Simulation summary

| crystal | symmetry | method | result |
|---|---|---|---|
| KLiYF<sub>5</sub> | P2<sub>1</sub>/c | DFT (r2SCAN) | conventional cell volume 875.5 Å³; number of formula units Z 8 |
| ZnB4Ge | Pmmm | DFT (r2SCAN) | conventional cell volume 57.85 Å³; number of atoms in the cell 6 |